DFT results

At the DFT-PBEsol level, Sc3LaAs4 [Cmmm, no. 65] shows a volume of the conventional unit cell (Z = 2) of 352.7 Å³.
At the DFT-HSE06 level, Cd2ScBiO6 [R3] shows a volume of the conventional unit cell (hexagonal axes) of 388.8 Å³, a number of formula units Z of 3 and a volume per atom of 12.96 Å³.
At the PET-OMat-S+D3(BJ) (machine-learned potential) level, SnAu2SrS4 [I222, no. 23] shows a volume of the conventional unit cell of 393.5 Å³ and a number of atoms in the cell of 16.
At the DFT-PBEsol level, palladium(IV) chloride (PdCl4) [I4_1md, no. 109] shows a volume of the conventional unit cell (Z = 4) of 435.9 Å³.
According to DFT-r2SCAN, AgAsO3 [R-3c, no. 167] has a volume of the conventional unit cell (hexagonal axes, 30 atoms) of 449.9 Å³.
At the DFT (LDA) level, h-ScN [P63/mmc] shows a volume of the conventional unit cell of 51.52 Å³, a number of atoms in the cell of 4 and a volume per atom of 12.88 Å³.
At the OFR2 level, indium mononitride (InN) [P-6m2, no. 187] shows a volume of the conventional unit cell of 26.22 Å³ and a number of atoms in the cell of 2.
At the DFT-r2SCAN level, Ti2Zr3Ge3 [P6_3/mcm, no. 193] shows a volume of the conventional unit cell (16 atoms) of 290.2 Å³ and a volume per atom of 18.14 Å³.
At the DFT-PBEsol level, SnCa2Se3 [P-3m1, no. 164] (remark: doubtful: it relaxed to a cell whose proportions differ from the given one's by over 8%) shows a volume of the conventional unit cell (Z = 1) of 155.7 Å³ and a volume per atom of 25.94 Å³.
According to HSEsol, Pt3Au6ZnHg2 [Cmm2] has a volume of the conventional unit cell of 399.1 Å³, a number of atoms in the cell of 24 and a volume per atom of 16.63 Å³.
At the DFT-r2SCAN level, MnCs2Cl5Br [I4mm, no. 107] shows a volume of the conventional unit cell (Z = 2) of 556.8 Å³.
According to DFT-PBEsol, Ag2AuSb2 [Aea2, no. 41] has a volume of the conventional unit cell of 440.5 Å³ and a number of formula units Z of 4.
At the DFT-r2SCAN level, GaTi2N MAX phase shows a volume of the conventional unit cell of 103.1 Å³, a number of atoms in the cell of 8 and a volume per atom of 12.89 Å³.
At the DFT-r2SCAN level, GaSiTe [R-3m] shows a volume of the conventional unit cell (hexagonal axes) of 496.1 Å³, a number of atoms in the cell of 18 and a volume per atom of 27.56 Å³.
According to r²SCAN+rVV10, BaHfCl6 [R-3] has a volume of the conventional unit cell (hexagonal axes, Z = 3) of 704.9 Å³ and a volume per atom of 29.37 Å³.
At the HISS level, Te2SeSO8 [Cm, no. 8] shows a volume of the conventional unit cell (Z = 2) of 369.9 Å³.
According to r²SCAN+U, FeAsO4 [P-1] has a volume of the conventional unit cell of 164.9 Å³ and a number of formula units Z of 2.
According to r²SCAN+rVV10, K2SbAs3Te2 [P1, no. 1] has a volume of the conventional unit cell (Z = 2) of 525.1 Å³ and a volume per atom of 32.82 Å³.
According to r²SCAN+U, Pu3CeTl4O12 [C2/m, no. 12] has a volume of the conventional unit cell of 643.2 Å³ and a number of atoms in the cell of 40.
At the DFT-PBEsol level, HfTi2GeO8 [C2/m] shows a volume of the conventional unit cell of 254.3 Å³ and a number of atoms in the cell of 24.
At the r²SCAN+rVV10 level, europium oxide hydroxide (EuO(OH)) [R3m, no. 160] shows a volume of the conventional unit cell (hexagonal axes) of 160.2 Å³ and a number of atoms in the cell of 12.
At the MACE-MPA-0 (machine-learned potential) level, Nb4Ni [C2/m, no. 12] shows a volume of the conventional unit cell (10 atoms) of 168.6 Å³.
At the EAM (force field) level, WAu7 [Im-3m] shows a volume of the conventional unit cell of 276.6 Å³ and a number of formula units Z of 2.
At the DFT-r2SCAN level, Al6Fe5Mn [Cmmm, no. 65] shows a volume of the conventional unit cell (Z = 2) of 311.0 Å³ and a volume per atom of 12.96 Å³.